r2SCAN gives Ba1 O5 Pu1 Rb2 (Immm, No. 71) a unit cell volume of 346.0 Å³ and a number of atoms in the cell of 18.
HSE06 gives Ag1 Bi1 S2 (R-3m, No. 166) a unit cell volume (hexagonal axes, Z = 3) of 268.4 Å³.
r2SCAN predicts that Ba1 C2 Cd1 O6 (R-3, No. 148) has a cell volume (hexagonal axes) of 416.7 Å³ and a number of atoms in the cell of 30.
PBE predicts that In1 Zn1 (Pmma, No. 51) has a conventional cell volume (4 atoms) of 87.22 Å³.
rev-vdW-DF2 predicts that I2 Sr2 Te1 (R-3m, No. 166) has a unit cell volume (hexagonal axes) of 625.4 Å³, a number of atoms in the cell of 15 and a volume per atom of 41.69 Å³.
r²SCAN+U gives Mg1 Ni3 O4 (Pm-3m, No. 221) a volume of the unit cell (Z = 1) of 73.28 Å³.
PET-OMat-S (machine-learned potential) predicts that Ag5 Al3 (P3m1, No. 156) has a volume of the unit cell (8 atoms) of 137.9 Å³.
SG4 predicts that NiAs-type IrSn has a cell volume (4 atoms) of 76.59 Å³.
revTPSS gives Fe1 N2 Ti1 (Fd-3m, No. 227) a cell volume V (64 atoms) of 607.4 Å³.
PBEsol gives Al2 S1 Se3 Zn1 (Cm, No. 8) a unit cell volume of 315.7 Å³, a number of atoms in the cell of 14 and a volume per atom of 22.55 Å³.
PBEsol gives ordered Mg0.5Cd0.5SiAs2 (Aem2, No. 39) a volume of the unit cell of 760.4 Å³ and a number of atoms in the cell of 32.
r2SCAN predicts that Co1 Fe3 Sc4 (P4/nmm, No. 129) has a unit-cell volume of 269.6 Å³ and a number of atoms in the cell of 16.
r2SCAN gives As2 Au2 Rb2 Zn1 (C2/m, No. 12) a cell volume of 481.9 Å³ and a number of formula units Z of 2.
r2SCAN gives Au3 Co2 Ta3 (P2/m, No. 10) a unit cell volume (32 atoms) of 512.3 Å³ and a volume per atom of 16.01 Å³.
HSE06 predicts that In2 K1 Pb1 Rb1 Sn1 (Imm2, No. 44) has a conventional cell volume of 859.0 Å³, a number of atoms in the cell of 24 and a volume per atom of 35.79 Å³.
rVV10 predicts that C12H12Cl4AuN2 (P-1) has a unit cell volume (31 atoms) of 362.0 Å³.
PBEsol gives Al2 Co3 Nb3 (R32, No. 155) a conventional cell volume (hexagonal axes, 24 atoms) of 334.4 Å³ and a volume per atom of 13.93 Å³.
r2SCAN predicts that Sn3 Sr1 (I4/mmm, No. 139) has a unit cell volume (32 atoms) of 941.8 Å³.
AM05 predicts that Cl6 K1 V1 (R-3, No. 148) (remark: doubtful: it relaxed to a cell whose proportions differ from the given one's by over 8%) has a conventional cell volume (hexagonal axes, 24 atoms) of 757.5 Å³.
r2SCAN predicts that Al1 Cu1 P2 Zn1 (Pmmm, No. 47) has a volume of the unit cell (Z = 1) of 88.80 Å³.
r2SCAN predicts that Ni1 Sn8 Sr2 (P4/mmm, No. 123) has a unit cell volume of 287.2 Å³ and a number of formula units Z of 1.
PBEsol gives Al1 Mo2 N5 Si2 (R3m, No. 160) a unit cell volume (hexagonal axes, 30 atoms) of 262.5 Å³.
PBEsol gives Au1 Li1 S1 (Cmcm, No. 63) a volume of the unit cell (Z = 4) of 227.4 Å³.
r2SCAN predicts that F3 Tl1 (Pm-3m, No. 221) has a unit cell volume (Z = 1) of 80.00 Å³.